With r2SCAN+U+rVV10, we obtain for triclinic CsTlCo2Cl8 (cesium thallium cobalt chloride) in P-1, #2 a total magnetic moment per atom of 0.0 μB/atom.